{"compound": "AgZnF3", "space_group": "Pm-3m", "system": "(210) surface, ending in AgF over ZnF2, from the bulk band edges", "method": "DFT (r2SCAN)", "surface IP [eV]": 7.0}
{"compound": "stannite Cu₂CdSiTe₄(110) surface", "system": "top layer half a layer of Cu, then Te, from the bulk band edges", "method": "hybrid DFT (HSE06)", "surface IP [eV]": 5.4}
{"compound": "La₃AlO₆(110) surface", "space_group": "Cmc2₁", "method": "DFT (r2SCAN)", "surface IP [eV]": 4.8}
{"compound": "β-Na₂CuP₂O₇(100) surface", "system": "top layer Na, then O, from the bulk band edges", "method": "DFT (r2SCAN)", "surface IP [eV]": 5.5}
{"compound": "AlH₂P₃O₁₀·2H₂O(100) surface", "space_group": "P2/c", "system": "top layer H, then half a layer of O, H, H, half a layer of O and P, from the bulk band edges", "method": "r2SCAN+rVV10", "surface IP [eV]": 7.0}
{"compound": "CdZnSn₂As₄(101) surface", "space_group": "I-4", "system": "top layer half a layer of As, then Zn, As and Sn, from the bulk band edges", "method": "hybrid DFT (HSE06)", "surface IP [eV]": 4.9}
{"compound": "Cs₂K₂HgSb₂(11-20) surface", "space_group": "R-3m", "system": "d_slab = 9.1 Å", "method": "DFT-LDA", "surface IP [eV]": 2.4}
{"compound": "t-zirconia(101) surface", "system": "top layer O, then O and 2 Zr, from the bulk band edges", "method": "hybrid DFT (HSE06)", "surface IP [eV]": 8.2}
{"compound": "Al2Ge2O7", "space_group": "C2/c", "system": "(11-1) surface", "method": "DFT (r2SCAN)", "surface IP [eV]": 8.1}
{"compound": "AlTiV₂O₆(10-14) surface", "space_group": "R3", "system": "top layer O, then 2 O, from the bulk band edges", "method": "r2SCAN+U", "surface IP [eV]": 4.8}
{"compound": "RhNbO₄(001) surface", "space_group": "P2/c", "system": "d_slab = 5.1 Å", "method": "vdW-DF-cx", "surface IP [eV]": 5.5}
{"compound": "LiAuH₂(11-20) surface", "space_group": "R-3m", "system": "d_slab = 11.0 Å", "method": "rev-vdW-DF2", "surface IP [eV]": 5.1}
{"compound": "Pb₃SnTe₄(111) surface", "space_group": "P4/mmm", "system": "top layer half a layer of SnTe, then PbTe, from the bulk band edges", "method": "hybrid DFT (HSE06)", "surface IP [eV]": 4.4}
{"compound": "silicon monotelluride", "space_group": "Cmc2₁", "system": "two-dimensional (2D) nanosheet, 3L", "method": "HISS+SOC", "surface IP [eV]": 5.0}
{"compound": "orthorhombic tungsten trioxide(110) surface", "space_group": "Pbcn", "system": "top layer WO, then 2 O, from the bulk band edges", "method": "hybrid DFT (HSE06)", "surface IP [eV]": 9.5}
{"compound": "Ba4TeSe2S", "space_group": "Imma", "system": "(013) surface, ending in half a plane of Ba over Se3S, from the bulk band edges", "method": "hybrid DFT (HSE06)", "surface IP [eV]": 4.0}